When monoclinic WNiCa2O6 in P2_1/c, no. 14 is calculated with r2SCAN+U, the theoretical density is 6.05 g/cm³.